First-principles data

Sc3CoAl3Sn2(10-10) surface in P-62m, hexagonal, 12.0 Å thick | MACE-MPA-0 (machine-learned potential) | surface energy 1.0 J/m²
Ba3Y2O6(100) surface in I4/mmm, tetragonal | r2SCAN | surface energy 0.8 J/m²